First-principles data

Fe2MnAl(001) slab (I4/mmm) / r2SCAN / surface energy 2.26 J/m2
WPd8 (I4/mmm), (110) surface, 11.6 Å film / r2SCAN / surface energy 1.58 J/m2
Sr2Sb2O5 (Pnma), (100) surface, ending in O over 2 Sb / r2SCAN / surface energy 0.16 J/m2
In3Te4(10-14) slab (R-3m), Te termination above In / r2SCAN+rVV10 / surface energy 0.42 J/m2
NiMn3N4(100) slab (Pm-3m) / r2SCAN / surface energy 0.98 J/m2
BaCaAu3(131) slab (Cmcm), 2 Au termination above CaAu / r2SCAN / surface energy 0.55 J/m2
AuBSe2(010) slab (Pna21) / r2SCAN (remark: perhaps lowered by a distortion) / surface energy 0.09 J/m2
BaVO2(SeO3)F(010) slab (Pbca), F termination above Ba / r2SCAN / surface energy 0.41 J/m2
ordered W0.25Mo0.75(210) slab (Fm-3m) / LDA / surface energy 3.71 J/m2
SrLaNi8B2 (P6/mmm), (20-21) surface, no spin / r2SCAN / surface energy 1.76 J/m2
Ba3(BO3)As(10-13) slab (P63/mmc) / r2SCAN (remark: may be polar) / surface energy 0.71 J/m2
CdZnS2 (R32), (10-14) surface / r2SCAN+rVV10 / surface energy 0.36 J/m2
PdAuNiSn2 (P3m1), (11-20) surface, 8.7 Å film / r2SCAN / surface energy 0.87 J/m2
ordered Hf0.75Zr0.25O2(102) slab (I-42m) / r2SCAN / surface energy 1.84 J/m2
Y4N3(0001) slab (R-3m) / r2SCAN / surface energy 1.29 J/m2
La5Ag4(010) slab (C2/m), thickness t = 4.0 Å / vdW-DF-cx (remark: doubtful: it includes the strain energy of another functional's geometry) / surface energy 1.18 J/m2
BaCuP(0001) slab (P63/mmc), half a plane of Ba termination above CuP / r2SCAN / surface energy 0.93 J/m2
InTiN2(11-23) slab (R-3m) / PBEsol / surface energy 0.35 J/m2
ScNi8P2 (C2/m), (20-1) surface, no spin / r2SCAN / surface energy 2.11 J/m2
Cd2Sn2Sb3P(111) slab (C2) / r2SCAN+rVV10 / surface energy 0.55 J/m2
MgScZn3(001) slab (Cmcm), thickness t = 4.3 Å / HSE06 (remark: doubtful: it includes the strain energy of another functional's geometry) / surface energy 1.16 J/m2
YSbO4(102) slab (P-1) / r2SCAN / surface energy 1.31 J/m2
Cs4RbCuSb2(10-10) slab (R-3m), thickness t = 9.1 Å / mBEEF (remark: doubtful: it includes the strain energy of another functional's geometry) / surface energy 0.21 J/m2
ZnInGeAs3 (Cm), (51-2) surface / r2SCAN / surface energy 0.63 J/m2
BaSnS3(010) slab (Pnma), thickness t = 5.9 Å / r2SCAN / surface energy 0.46 J/m2
CdSn3Se4(110) slab (P4/mmm), thickness t = 8.8 Å / r2SCAN / surface energy 0.26 J/m2
ThNi2RuBe2 (Cmmm), (130) surface, no spin / r2SCAN / surface energy 2.29 J/m2
NaTi2Nb2N5(010) slab (C2/m) / r2SCAN / surface energy 0.99 J/m2
YB3O6(001) slab (C2/c) / r2SCAN+rVV10 / surface energy 0.69 J/m2
LaRhAsF (P4/nmm), (100) surface, 12.0 Å film / r2SCAN+SOC / surface energy 1.03 J/m2
Ag2MgSiS4(101) slab (I-42m) / r2SCAN / surface energy 0.48 J/m2
Pd13Ge2 (P-1), (023) surface, ending in Pd13Ge2 over Pd13Ge2 / r2SCAN / surface energy 1.39 J/m2